{"formula": "Th2H2TeS2", "sg": "R-3m, rhombohedral", "xc": "r2SCAN+rVV10", "ΔE(VB1–VB2) [eV]": 0.03}
{"formula": "ZnMnCr2F8", "sg": "C2/m, monoclinic", "xc": "HSE06", "calculated min. direct gap [eV]": 3.34}
{"formula": "YSc4Al2", "sg": "R-3m, rhombohedral", "xc": "r2SCAN", "electronic DOS at the Fermi energy [per eV per atom]": 0.84}
{"formula": "Ag2FeCuAs2O8", "sg": "P-4, tetragonal", "xc": "r2SCAN", "net magnetic moment μ [μB per atom]": 0.4}
{"formula": "Sr2Ti4O9F2", "sg": "C2/m, monoclinic", "xc": "r2SCAN", "u_rms(Sr) along a at 298 K [Å]": 0.108, "Sr rms displacement from equilibrium along b, ⟨u_b²⟩^(1/2), at 298 K [Å]": 0.079, "298 K rms displacement ⟨u_c²⟩^(1/2) of strontium atoms [Å]": 0.114, "u_rms(Ti) along a at 298 K [Å]": 0.069, "Ti rms displacement from equilibrium along b, ⟨u_b²⟩^(1/2), at 298 K [Å]": 0.063, "298 K rms displacement ⟨u_c²⟩^(1/2) of titanium atoms [Å]": 0.071}
{"formula": "Mg3STe2", "sg": "P-3m1", "case": "+2% biaxial strain in the (10-10) plane", "xc": "LDA+SOC", "strain energy per atom [meV per atom]": 6.173, "average in-plane stress (σ_xx + σ_yy)/2 (tensile > 0) [GPa]": 2.159}
{"formula": "tantalum monoarsenide", "sg": "I4_1md, tetragonal", "case": "+1.5% strain along [001], no Poisson relaxation", "xc": "PBEsol", "wavenumber of the lowest-lying optical phonon at the Brillouin zone centre (negative if imaginary) [cm-1]": 122.8}
{"formula": "Sc2ZrOs3Si3", "sg": "Amm2, orthorhombic", "xc": "r2SCAN", "ω_p [eV]": 3.02, "Fermi velocity v_F (rms) [×10⁵ m/s]": 4.68, "ρλ [×10⁻¹⁶ Ω m²]": 26.6, "ħω_p,min [eV]": 1.61, "largest intraband plasma frequency [eV]": 4.62, "figure of merit ρλ along the optimal transport axis [×10⁻¹⁶ Ω m²]": 11.5}
{"formula": "HfTiNb3", "sg": "Cmcm, orthorhombic", "xc": "r2SCAN", "electronic DOS at the Fermi energy [per eV per atom]": 1.51}
{"formula": "Nb28.57O71.43 glass", "case": "holes trapped by the film itself", "xc": "HSE06", "remark": "this method missed its lab check; a learned potential made the glass", "trap level σ over sites (vertical transition +1 → 0, energies from E_v) [eV]": 0.35}
{"formula": "Li4P4O8N4H4·4H2O", "sg": "P-1, triclinic", "case": "n-type carriers", "xc": "r2SCAN + spin-orbit coupling", "largest ratio of power factor to scattering time at 300 K [×10¹⁰ W/(m K² s)]": 3.2, "largest ratio of power factor to scattering time at 600 K [×10¹⁰ W/(m K² s)]": 8.8, "largest ratio of power factor to scattering time at 900 K [×10¹⁰ W/(m K² s)]": 15}
{"formula": "ZrWAl", "sg": "R-3m, rhombohedral", "xc": "r2SCAN", "minimum W–W interatomic distance [Å]": 2.66, "minimum Al–Al interatomic distance [Å]": 2.68, "minimum tungsten–aluminum bond distance d_min [Å]": 2.68, "minimum zirconium–aluminum bond distance d_min [Å]": 3.04, "minimum zirconium–tungsten bond distance d_min [Å]": 3.10}
{"formula": "La2Ga2Si", "sg": "C2/m, monoclinic", "xc": "r2SCAN", "product of resistivity and electron mean free path along the least favourable axis [×10⁻¹⁶ Ω m²]": 29.4}
{"formula": "CoPt4Ni", "sg": "P4/mmm, tetragonal", "case": "under uniaxial strain of +2.25% in the [100] direction", "xc": "EAM (force field)", "V/N [Å³/atom]": 14}
{"formula": "Hf2PdAl8", "sg": "P4/mmm, tetragonal", "xc": "r2SCAN", "spectral position of the reflectivity minimum [nm]": 560, "reflectance at the dip minimum [%]": 51}
{"formula": "ordered Si0.375Ge0.625", "sg": "Pmm2, orthorhombic", "xc": "SevenNet-l3i5 (machine-learned potential)", "wavenumber of the lowest-lying optical phonon at the Brillouin zone centre (negative if imaginary) [cm-1]": 79.88}
{"formula": "Zr3RhAu2Zn3", "sg": "P-62m, hexagonal", "xc": "r2SCAN", "electric field gradient V_zz at Zn [×10²¹ V/m²]": 1.79, "η of the EFG at Zn": 0.49, "size of the Zn NMR quadrupolar coupling C_Q [MHz]": 5.29, "highest NQR transition frequency for Zn [MHz]": 1.52}
{"formula": "GdUTe6", "sg": "Amm2, orthorhombic", "xc": "r2SCAN+rVV10", "mean Gd Bader volume [Å^3]": 18.4, "mean U Bader volume [Å^3]": 22.3, "mean Te Bader volume [Å^3]": 33.9}
{"formula": "Y4Ru3Ga", "sg": "P4/mmm, tetragonal", "xc": "r2SCAN", "electronic DOS at the Fermi energy [per eV per atom]": 0.57}
{"formula": "CaBiO3", "sg": "P2_1/c, monoclinic", "case": "p-type carriers", "xc": "HSE06 + spin-orbit coupling", "largest ratio of power factor to scattering time at 300 K [×10¹⁰ W/(m K² s)]": 15, "largest ratio of power factor to scattering time at 600 K [×10¹⁰ W/(m K² s)]": 29, "largest ratio of power factor to scattering time at 900 K [×10¹⁰ W/(m K² s)]": 40}
{"formula": "Sb(SeO3)F", "sg": "P2_1/m, monoclinic", "case": "n-type carriers", "xc": "r2SCAN + spin-orbit coupling", "S at carrier concentration 1e+18 cm⁻³ and T = 600 K [μV/K]": -740, "S at carrier concentration 1e+19 cm⁻³ and T = 600 K [μV/K]": -542, "S at carrier concentration 1e+20 cm⁻³ and T = 600 K [μV/K]": -344, "S at carrier concentration 1e+21 cm⁻³ and T = 600 K [μV/K]": -154}
{"formula": "Rb2MoSe4", "sg": "Pnma, orthorhombic", "xc": "r2SCAN and r2SCAN+rVV10", "highest longitudinal-optic (LO) polar mode frequency [cm-1]": 368}
{"formula": "BaAlBO4", "sg": "Cm, monoclinic", "xc": "HSE06", "optical permittivity ε_opt": 2.77, "optical index n": 1.66, "birefringence δ": 0.026, "sub-bandgap reflectance": 0.062, "α_el [Å³ per formula unit]": 8.40}
{"formula": "CmSeBr", "sg": "P2_1/c, monoclinic", "xc": "r2SCAN+rVV10", "electron effective mass at 3° from the c axis [m_e]": 11, "effective electron mass at 3° to the a* axis [m_e]": 14, "electron effective mass along b [m_e]": 21}
{"formula": "B19 WIr", "sg": "Pmma, orthorhombic", "xc": "RPBE", "DFT (RPBE) adsorption energy for H* [eV]": -0.474}
{"formula": "rhombohedral RbTmO2(0001) with a W(110) [Im-3m] overlayer", "xc": "r2SCAN+rVV10", "remark": "this method failed a lab check: work of separation", "separation work [J/m2]": 0.49}
{"formula": "Ba4AgSn3O12", "sg": "Im-3m", "xc": "r2SCAN", "n(Ag 4d) per atom summed over filled states": 8.9, "occupied Ag 4d band center relative to the Fermi level [eV]": -4.95, "n(Ba 5p) per atom summed over filled states": 5.9, "occupied Ba 5p band center relative to the Fermi level [eV]": -10.74, "n(Sn 5s) per atom summed over filled states": 0.6, "occupied Sn 5s band center relative to the Fermi level [eV]": -7.13}
{"formula": "Sr3Al2SnO9", "sg": "P-3m1, trigonal", "xc": "r2SCAN", "per-axis rms displacement of Sr atoms from equilibrium at 0 K [Å]": 0.041, "per-axis rms displacement of Al atoms from equilibrium at 0 K [Å]": 0.044, "per-axis rms displacement of Sn atoms from equilibrium at 0 K [Å]": 0.028, "per-axis rms displacement of O atoms from equilibrium at 0 K [Å]": 0.060}
{"formula": "vanadyl molybdate", "sg": "P4/n, tetragonal", "xc": "rVV10", "a-axis lattice constant [Å]": 6.644, "c lattice constant [Å]": 4.282, "measured": "a = 6.608, c = 4.265 Å"}
{"formula": "tetragonal phosphorus(V) chloride", "xc": "r2SCAN+rVV10", "minimum phosphorus–chlorine bond distance d_min [Å]": 1.95}
{"formula": "C4H4CoN2O10V4", "sg": "P2_1/m, monoclinic", "xc": "r2SCAN+rVV10", "energy above the convex hull [meV per atom]": 126, "atomization energy per atom [eV/atom]": 5.57, "crystal density [g cm⁻³]": 3.01}
{"formula": "FrTl2NbS4", "sg": "I-42m, tetragonal", "xc": "r2SCAN + spin-orbit coupling", "valence-band spin-splitting energy [meV]": 4, "valence-band spin-splitting strength α_v [eV Å]": 0.22, "conduction-band spin splitting [meV]": 280}